Simulation summary

1. orthorhombic Ba$_2$Si$_5$N$_8$ (Pmn2$_1$), native Si interstitial (Si$_\text{i}$): HSE06 hybrid DFT (remark: further charges may be stable) trap level E$_t$ − E$_v$ (+2/+4) 1.38 eV, trap depth E$_c$ − E$_t$ (+2/+4) 2.75 eV, trap level E$_t$ − E$_v$ (+1/+2) 2.83 eV, trap depth E$_c$ − E$_t$ (+1/+2) 1.30 eV, trap level E$_t$ − E$_v$ (0/+1) 2.92 eV, trap depth E$_c$ − E$_t$ (0/+1) 1.20 eV
2. rock-salt barium monoselenide, O substituting for Se (O$_\text{Se}$): r2SCAN+rVV10 with HSE06 band edges trap level E$_t$ − E$_v$ (+1/+2) 0.11 eV, trap depth E$_c$ − E$_t$ (+1/+2) 2.70 eV, trap level E$_t$ − E$_v$ (0/+1) 0.18 eV, trap depth E$_c$ − E$_t$ (0/+1) 2.63 eV
3. a-O$_{0.6}$Zn$_{0.2}$Sn$_{0.2}$, Y substituting for Sn (Y$_\text{Sn}$), mean value for the sites sampled: HSE06 hybrid DFT (remark: this method failed its lab check; a learned potential made the glass) trap level E$_t$ − E$_v$ (-1/0) 0.96 eV, trap depth E$_c$ − E$_t$ (-1/0) 1.54 eV
4. monoclinic Mg$_2$HfO$_4$ (C2/m), Nb substituting for Hf (Nb$_\text{Hf}$): r2SCAN with HSE06 band edges trap level E$_t$ − E$_v$ (-1/0) 4.91 eV
5. orthorhombic Al$_5$As$_3$S$_3$ (Pmm2), N substituting for S (N$_\text{S}$), Wyck. 2h, x/a = 0.5, y/b = 0.34, z/c = 0.27: r2SCAN with HSE06 band edges (remark: further charges may be stable) trap level E$_t$ − E$_v$ (-1/0) 0.64 eV, trap depth E$_c$ − E$_t$ (-1/0) 1.67 eV
6. CdI2-type zirconium(IV) selenide, Al substituting for Zr (Al$_\text{Zr}$): DD-RSH-CAM trap level E$_t$ − E$_v$ (-1/0) 0.00 eV, trap depth E$_c$ − E$_t$ (-1/0) 0.99 eV
7. BaMg5Bi4 (P-3m1), Al on Mg's site, site 2d at 1/3 2/3 0.2: r2SCAN+rVV10 with HSE06 band edges trap level E$_t$ − E$_v$ (0/+1) 0.58 eV, trap depth E$_c$ − E$_t$ (0/+1) 0.01 eV
8. HfSiO4 (I41/amd), P on Si's site next to a vacancy of Si: PBE0 (remark: P_Si–v_Si(-3) may not be converged; P_Si–v_Si(-5) has rearranged away from the named sites; P_Si–v_Si(-5) may not be converged; P_Si–v_Si can rearrange into a lower defect) trap level E$_t$ − E$_v$ (-5/-3) 6.94 eV
9. hexagonal sodium hydrogen phosphoramidate (P6$_3$), native H interstitial (H$_\text{i}$): HSE06 hybrid DFT trap level E$_t$ − E$_v$ (-1/+1) 4.22 eV, trap depth E$_c$ − E$_t$ (-1/+1) 2.84 eV
10. rhombohedral Bi$_2$TeS$_2$ (R3m), Sn substituting for Bi (Sn$_\text{Bi}$), Wyck. 3a, frac. coords. 0 0 0.21: r2SCAN+rVV10 with HSE06 band edges trap level E$_t$ − E$_v$ (-1/+1) 0.78 eV, trap depth E$_c$ − E$_t$ (-1/+1) 0.38 eV
11. tetragonal barium zirconium oxide (I4/mcm), Cl substituting for O (Cl$_\text{O}$), Wyck. 4a, frac. coords. 0 0 0.25: HSE06 hybrid DFT (remark: further charges may be stable) trap level E$_t$ − E$_v$ (0/+1) 4.70 eV, trap depth E$_c$ − E$_t$ (0/+1) 0.00 eV
12. monoclinic zinc diazide (P2$_1$/c), N vacancy defect (Vac$_\text{N}$), Wyckoff 4e, x = 0.41, y = 0.57, z = 0.82: r2SCAN+rVV10 with HSE06 band edges trap level E$_t$ − E$_v$ (0/+1) 3.29 eV, trap depth E$_c$ − E$_t$ (0/+1) 1.62 eV, trap level E$_t$ − E$_v$ (-1/0) 3.77 eV, trap depth E$_c$ − E$_t$ (-1/0) 1.13 eV
13. monoclinic silver indium tungsten oxide (P2/c), In on the W site (In$_\text{W}$): r2SCAN with HSE06 band edges (remark: further charges may be stable) trap level E$_t$ − E$_v$ (-2/-1) 1.34 eV, trap depth E$_c$ − E$_t$ (-2/-1) 2.18 eV, trap level E$_t$ − E$_v$ (-3/-2) 2.66 eV, trap depth E$_c$ − E$_t$ (-3/-2) 0.86 eV
14. monoclinic zirconium oxide, Al-F pair (Al$_\text{Zr}$–F$_\text{i}$): PBE0 (remark: Al_Zr–F_i(0) can rearrange into a lower defect; Al_Zr–F_i can rearrange into a lower defect) trap level E$_t$ − E$_v$ (-2/0) 2.43 eV
15. a-O$_{0.6667}$Ti$_{0.3333}$, Ag substituting for Ti (Ag$_\text{Ti}$), mean value for the sites sampled: HSE06 hybrid DFT (remark: this method failed its lab check; a learned potential made the glass) trap level E$_t$ − E$_v$ (-2/0) 1.82 eV, trap depth E$_c$ − E$_t$ (-2/0) 2.42 eV, trap level E$_t$ − E$_v$ (-3/-1) 1.94 eV, trap depth E$_c$ − E$_t$ (-3/-1) 2.30 eV
16. kieserite (MgSO4·H2O), Sm incorporated on the Mg sublattice: HSE06 hybrid DFT (remark: 4f levels left out) trap level E$_t$ − E$_v$ (-1/+1) 4.79 eV, trap depth E$_c$ − E$_t$ (-1/+1) 2.88 eV, trap level E$_t$ − E$_v$ (-3/-1) 5.44 eV, trap depth E$_c$ − E$_t$ (-3/-1) 2.23 eV
17. cubic SnTe$_3$O$_8$ (Ia$\bar{3}$), Cl substituting for O (Cl$_\text{O}$), Wyckoff 48e, x = 0.07, y = 0.14, z = 0.6: r2SCAN with HSE06 band edges trap level E$_t$ − E$_v$ (-1/+1) 3.21 eV, trap depth E$_c$ − E$_t$ (-1/+1) 1.44 eV
18. monoclinic lithium hexatitanate (C2/m), C substituting for O (C$_\text{O}$), 4i position, fractional coordinates 0.3, 0, 0.57: r2SCAN with HSE06 band edges (remark: further charges may be stable) trap level E$_t$ − E$_v$ (-2/+4) 3.13 eV, trap depth E$_c$ − E$_t$ (-2/+4) 1.50 eV
19. NaCl-type rubidium hydride, potassium on the rubidium site: HSE06 hybrid DFT trap level E$_t$ − E$_v$ (0/+2) 1.25 eV, trap depth E$_c$ − E$_t$ (0/+2) 2.65 eV
20. orthorhombic CdBeS$_2$ (Pna2$_1$), Li substituting for Be (Li$_\text{Be}$): HSE06 hybrid DFT (remark: further charges may be stable) trap level E$_t$ − E$_v$ (-1/+1) 0.46 eV, trap depth E$_c$ − E$_t$ (-1/+1) 3.14 eV
21. TmAgSe2 (P212121), Fe on Tm's site: r2SCAN with HSE06 band edges (remark: further charges may be stable; 4f levels left out) trap level E$_t$ − E$_v$ (-1/0) 0.56 eV, trap depth E$_c$ − E$_t$ (-1/0) 1.49 eV, trap level E$_t$ − E$_v$ (-2/-1) 1.77 eV, trap depth E$_c$ − E$_t$ (-2/-1) 0.28 eV
22. FeSi2 (Cmce), Si vacancy, site 16g at 0.13 0.23 0.45: r2SCAN with HSE06 band edges (remark: further charges may be stable) trap level E$_t$ − E$_v$ (-2/-1) 0.69 eV, trap depth E$_c$ − E$_t$ (-2/-1) 0.91 eV, trap level E$_t$ − E$_v$ (-3/-2) 0.91 eV, trap depth E$_c$ − E$_t$ (-3/-2) 0.68 eV, trap level E$_t$ − E$_v$ (-4/-3) 0.92 eV, trap depth E$_c$ − E$_t$ (-4/-3) 0.67 eV
23. Rh2O3(II)-type gallia, Al substituting for Ga (Al$_\text{Ga}$): HSE06 hybrid DFT trap level E$_t$ − E$_v$ (0/+2) 0.82 eV, trap depth E$_c$ − E$_t$ (0/+2) 3.48 eV
24. tetragonal YBi(PO$_4$)$_2$ (I$\bar{4}$m2), Sn substituting for Bi (Sn$_\text{Bi}$): HSE06 hybrid DFT (remark: further charges may be stable) trap level E$_t$ − E$_v$ (-1/+1) 2.65 eV, trap depth E$_c$ − E$_t$ (-1/+1) 3.59 eV